DFT results

| Compound | Space group | Theory | Result |
|---|---|---|---|
| Au2CuAs | P4/mmm, #123 | MS0 | unit cell volume 63.57 Å³; number of atoms in the cell 4; volume per atom 15.89 Å³ |
| Sc4Bi2AsTe | Cmmm | DFT (LDA) | unit-cell volume (16 atoms) 375.3 Å³ |
| benitoite-type BaTiSi3O9 | - | vdW-DF-cx | unit cell volume 376.0 Å³; number of formula units Z 2 |
| TaSi | Cmcm | optB88-vdW | unit cell volume 124.4 Å³; number of atoms in the cell 8 |
| SbF3 | Imm2, #44 | r²SCAN+rVV10 | volume of the conventional unit cell 122.6 Å³; number of atoms in the cell 8 |
| wurtzite GaAs | P63mc, #186 | DFT-PBE | cell volume 94.77 Å³; number of formula units Z 2; volume per atom 23.69 Å³ |
| Sr12(O2)13 | P-1 | DFT-r2SCAN | cell volume V 556.7 Å³; number of atoms in the cell 38 |
| La7Ti4OsO21 | P-3c1, #165 | r²SCAN+U | unit-cell volume 827.6 Å³; number of atoms in the cell 66; volume per atom 12.54 Å³ |
| Ag2GaAlO4 | Pnnm, #58 | DFT-r2SCAN | volume of the unit cell 183.8 Å³; number of atoms in the cell 16 |
| Sn2Cd3SeTe4 | I4mm, #107 | DFT-r2SCAN | unit-cell volume 575.6 Å³; number of atoms in the cell 20 |
| Ca2HfS4 | I4/mmm, #139 | DFT-r2SCAN | unit cell volume (Z = 2) 341.2 Å³; volume per atom 24.37 Å³ |
| MgSn3N4 | Pm-3m, #221 | vdW-DF-cx | unit cell volume 105.4 Å³; number of formula units Z 1 |
| LiLaSnP2 | Pmmm | DFT-PBE | cell volume V (Z = 1) 106.7 Å³; volume per atom 21.34 Å³ |
| UPt2Si2 | P4/nmm, #129 | DFT-r2SCAN | cell volume V 175.2 Å³; number of formula units Z 2 |
| orthorhombic PdSi | - | rev-vdW-DF2 | unit-cell volume (8 atoms) 119.3 Å³ |
| TiAs2S2 | R-3m, #166 | PBE+D3 | unit cell volume (hexagonal axes) 289.5 Å³; number of atoms in the cell 15 |
| Mo3Al4 | I4/mmm | SevenNet-l3i5 (machine-learned potential) | volume of the unit cell 213.2 Å³; number of atoms in the cell 14 |
| C12H4Cl4S4 | P21/c, #14 | rVV10 | unit cell volume 697.6 Å³; number of atoms in the cell 48 |
| SrCa4Bi2O2 | Pmm2 | DFT-r2SCAN | unit cell volume (9 atoms) 226.0 Å³; volume per atom 25.12 Å³ |
| TiAlSb2 | P-4m2, #115 | WC | unit cell volume 119.3 Å³; number of formula units Z 1 |
| CaGa4Se7 | Pmn21, #31 | r²SCAN+rVV10 | unit cell volume 636.7 Å³; number of formula units Z 2 |
| CuSc2O3(TeO3) | Pbcm, #57 | r²SCAN+rVV10 | volume of the conventional unit cell 490.8 Å³; number of formula units Z 4 |
| YTl | P4/mmm | DFT-r2SCAN | cell volume 53.74 Å³; number of formula units Z 1 |
| Hf2MnFe3 | P63/mmc, #194 | DFT-r2SCAN | cell volume V 175.9 Å³; number of atoms in the cell 12 |